{"formula": "R-3m CuInO2(01-12) on Pmc21 AlGaN2(010) [wurtzite (10-10)]", "xc": "r2SCAN+rVV10 with HSE06 band edges", "valence offset (film less substrate) [eV]": 1.20, "conduction offset (film less substrate) [eV]": -1.50}
{"formula": "La6P4SeS", "sg": "C2/m", "xc": "AM05", "density of states within about 0.4 eV of the Fermi level [states/eV per atom]": 0.309}
{"formula": "Ba2Cd", "sg": "C2/m", "xc": "PET-MAD-S 1.6 (machine-learned potential)", "highest zone-centre vibration of the computed cell [cm⁻¹]": 91.36}
{"formula": "Hf3Ti3GaSb2", "sg": "P-62m", "xc": "r²SCAN", "states at the Fermi level [per eV per atom]": 0.27}